First-principles data

Crystal & Space group & Theory & Result \\
\hline
Ba$_3$Co$_8$B$_6$ & No. 69 & DFT (PBE) & unit cell volume 857.5 Å³; number of formula units Z 4; volume per atom 12.61 Å³ \\
MgHg$_4$SSe$_4$ & No. 160 & vdW-DF2 & unit cell volume (hexagonal axes) 956.9 Å³; number of atoms in the cell 30 \\
Sc$_3$Ga$_2$Al & No. 123 & r2SCAN meta-GGA & unit cell volume (6 atoms) 112.8 Å³; volume per atom 18.80 Å³ \\
LiLu$_2$NbO$_6$ & No. 146 & BLYP & unit cell volume (hexagonal axes) 410.9 Å³; number of formula units Z 3 \\
SrPdSi3 & I4mm & PET-OMAD-S (machine-learned potential) & unit cell volume (10 atoms) 181.8 Å³ \\
D022-type Ni$_3$Al & - & MS1 & unit cell volume 87.24 Å³; number of formula units Z 2 \\
MoOBrCl3 & P1 & r2SCAN+rVV10 & unit cell volume (12 atoms) 284.4 Å³; volume per atom 23.70 Å³ \\
chalcopyrite CuFeS$_2$ & - & vdW-DF-cx & unit cell volume 276.2 Å³; number of atoms in the cell 16; volume per atom 17.26 Å³ \\
Nb3W3Al2 & R32 & DFT (PBEsol) & unit cell volume (hexagonal axes, 24 atoms) 385.1 Å³ \\
ordered Zr$_{0.5}$Ti$_{0.5}$O$_2$ & No. 115 & PET-OMat-S (machine-learned potential) & unit cell volume (6 atoms) 65.22 Å³ \\
LaPdAu$_2$ & No. 63 & r2SCAN meta-GGA & unit cell volume 341.3 Å³; number of formula units Z 4 \\
MgHgS2 & R3m & vdW-DF-cx & unit cell volume (hexagonal axes) 295.2 Å³; number of formula units Z 3 \\
BaCuTiSe$_3$ & No. 63 & r2SCAN meta-GGA & unit cell volume 558.7 Å³; number of formula units Z 4 \\
wolframite-type MgMoO4 & P2/c & r2SCAN meta-GGA & unit cell volume (12 atoms) 130.6 Å³ \\
Ta4C3SCl & P3m1 & r2SCAN meta-GGA & unit cell volume (9 atoms) 125.9 Å³; volume per atom 13.99 Å³ \\
MnB$_4$O$_6$N & No. 119 & r2SCAN meta-GGA & unit cell volume 191.0 Å³; number of formula units Z 2; volume per atom 7.960 Å³ \\
In$_4$P$_3$As & No. 6 & GFN1-xTB (tight binding) & unit cell volume 215.6 Å³; number of formula units Z 1 \\
BaNb$_2$O$_6$ & No. 55 & PBE0-1/3 & unit cell volume 246.2 Å³; number of formula units Z 2; volume per atom 13.68 Å³ \\
Hf$_6$NiBi$_2$ & No. 189 & r2SCAN+rVV10 & unit cell volume (9 atoms) 189.6 Å³ \\
L12 Pt$_3$Sn & No. 221 & r2SCAN meta-GGA & unit cell volume 65.23 Å³; number of formula units Z 1 \\
Cu$_3$Sc$_4$O$_8$ & No. 166 & r2SCAN meta-GGA & unit cell volume (hexagonal axes, 45 atoms) 610.2 Å³ \\
Mg$_3$Lu$_4$Al & No. 123 & HSE06 hybrid DFT & unit cell volume (8 atoms) 200.3 Å³; volume per atom 25.04 Å³ \\
MgBeSe$_2$ & No. 166 & r2SCAN meta-GGA & unit cell volume (hexagonal axes, Z = 3) 210.8 Å³ \\
RbCN3H4 & Pnma & r2SCAN+rVV10 & unit cell volume (Z = 4) 355.0 Å³ \\